Computed values

Formula & Symmetry & Theory & Result \\
\hline
SrZn₂P₂ & P3̄m1, #164 & DFT (PBEsol) & unit cell volume 99.75 Å³; number of atoms in the cell 5; volume per atom 19.95 Å³ \\
Sc₅HfAu₄ & P4/mmm, #123 & r2SCAN+rVV10 & unit cell volume 199.0 Å³; number of atoms in the cell 10; volume per atom 19.90 Å³ \\
Al₂Se₃ & Imm2, #44 & DFT (r2SCAN) & volume of the unit cell 253.6 Å³; number of formula units Z 2 \\
CaYS₂ & P4/mmm, #123 & TM & volume of the conventional unit cell 86.06 Å³; number of atoms in the cell 4 \\